Simulation summary

Formula & Space group & Theory & Monolayer strain on release from the crystal [%] & Layer-to-layer distance in the crystal [Å] & Nearest atom-pair distance across the interlayer gap [Å] \\
\hline
BiAsTeSe2 & R3m & r2SCAN+rVV10 & -0.4 & 9.78 & 3.78 \\
Ce1 Cl2 Ge1 La1 & P3m1, no. 156 & r2SCAN+rVV10 & -2.0 & 8.53 & 3.40 \\